Computed values

| compound | space group | functional | result |
|---|---|---|---|
| NaAsS2 | P21/c | r2SCAN + spin-orbit coupling | intrinsic carrier density at 900 K 1.6e+16 cm^-3 |
| rubidium-intercalated graphite (RbC$_8$) | - | HSE06 + spin-orbit coupling | intrinsic carrier density at 300 K 3.1e+21 cm^-3; intrinsic carrier density at 600 K 3.2e+21 cm^-3; intrinsic carrier density at 900 K 3.2e+21 cm^-3 |
| AuGeAs | C2 | HSE06 + spin-orbit coupling | intrinsic carrier density at 300 K 9.3e+14 cm^-3; intrinsic carrier density at 600 K 3.4e+17 cm^-3; intrinsic carrier density at 900 K 3.9e+18 cm^-3 |
| MgBi$_2$Te$_4$ | R$\bar{3}$m | HSE06 + spin-orbit coupling | intrinsic carrier density at 300 K 7.5e+16 cm^-3; intrinsic carrier density at 600 K 1.8e+18 cm^-3; intrinsic carrier density at 900 K 8.2e+18 cm^-3 |